## BaAu2P4 in Fddd, No. 70, hole carriers
HSE06+SOC results
Seebeck coefficient at 300 K (doping 1e+18 per cm³): 525 μV/K
Seebeck coefficient at 300 K (doping 1e+19 per cm³): 326 μV/K
Seebeck coefficient at 300 K (doping 1e+20 per cm³): 133 μV/K
Seebeck coefficient at 300 K (doping 1e+21 per cm³): 21 μV/K